Calculated properties

CsRbAgCuTe<sub>2</sub> (P3m1) (superlattice, 1/1 stacking) was studied in TASK, where its directionally averaged hole effective mass (harmonic mean) equals 0.233 m₀.
Within DFT-r2SCAN, YFe<sub>10</sub>Ge<sub>2</sub> (Immm) is found to have a density of 7.54 g/cm^3, an energy relative to the most stable decomposition products of 69 meV per atom, an E<sub>coh</sub> per atom of 4.62 eV per atom and an electronic density of states at the Fermi level N(E<sub>F</sub>) of 0.50 per eV per atom.